First-principles data

We ran r²SCAN+rVV10 on SrScBi3 (Pbcm, #57) and found that its DOS(EF) is 0.43 per eV per atom.

We ran DFT-r2SCAN on Sc4CuC2Sb (P-6m2, #187) and found that its DOS(EF) is 0.35 per eV per atom.

When Sc8Ni2Ru (C2/m, #12) is calculated with DFT-r2SCAN, the DOS(EF) is 1.10 per eV per atom.

We ran DFT-r2SCAN on TmNiGe2 (Cmcm, #63) and found that its DOS(EF) is 0.36 per eV per atom.

When Ba2AgIn3Ga4 (P-4m2) is calculated with DFT-r2SCAN, the DOS(EF) is 0.33 per eV per atom.

When Mn2TaSe4 (P-1, #2) is calculated with DFT-r2SCAN, the DOS(EF) is 0.060 per eV per atom.

We ran DFT-r2SCAN on Sc2In (P-62m, #189) and found that its DOS(EF) is 0.67 per eV per atom.

When Sc8OsAg2 (C2/m, #12) is calculated with DFT-r2SCAN, the DOS(EF) is 0.30 per eV per atom.